Calculated properties

Compound, Method, Remark, Result
murdochite-type Mg6MnO8, PBEsol+U, -, frequency of the strongest IR mode 417 cm⁻¹; intensity of the strongest IR band 5269 km/mol; IR intensity summed over all modes 8537 km/mol; largest ωLO among the polar modes 690 cm⁻¹
Ni2Si in contact with O-terminated diamond(100), r²SCAN with HSE06 band edges, this method failed its lab check, electron Schottky barrier 2.87 eV; hole Schottky barrier 2.42 eV